{"formula": "TiOsAs", "sg": "P4/nmm", "xc": "r2SCAN+rVV10", "unit-cell volume (Z = 2) [Å³]": 93.54, "volume per atom [Å³]": 15.59}
{"formula": "tetragonal barium chromium niobium oxide (BaCrNb4O8)", "sg": "P4/m, tetragonal", "xc": "r²SCAN", "unit cell volume (14 atoms) [Å³]": 174.6}
{"formula": "trigonal CsRbNa2(O2)2", "sg": "P-3m1, trigonal", "xc": "r²SCAN", "cell volume [Å³]": 140.7, "number of formula units Z": 1}
{"formula": "monoclinic barium strontium mercury oxide (BaSrHg2O4)", "sg": "P2/m, monoclinic", "xc": "HSEsol", "conventional cell volume [Å³]": 170.6, "number of formula units Z": 1}
{"formula": "monoclinic Co3PdNi4 intermetallic", "sg": "C2/m, monoclinic", "xc": "PET-OMat-S (machine-learned potential)", "cell volume [Å³]": 183.0, "number of formula units Z": 2, "volume per atom [Å³]": 11.44}
{"formula": "tetragonal IrCuSn4 intermetallic", "sg": "P4/mmm, tetragonal", "xc": "MS-B86bl", "volume of the unit cell (6 atoms) [Å³]": 129.4}
{"formula": "monoclinic indium gallium sulfide (InGaS3)", "sg": "C2/m, monoclinic", "xc": "PET-OMat-S (machine-learned potential)", "unit-cell volume (20 atoms) [Å³]": 452.6}
{"formula": "monoclinic silver gold iodide (AgAuI2)", "sg": "C2/m, monoclinic", "xc": "GGA-PBEsol", "unit-cell volume [Å³]": 253.7, "number of atoms in the cell": 8}